According to r²SCAN, the (001) surface of La5Al4Br4 (I4/mcm) (remark: on (001), nearest to Al and La) has an energy of H2's fragments side by side in r2SCAN of -0.99 eV.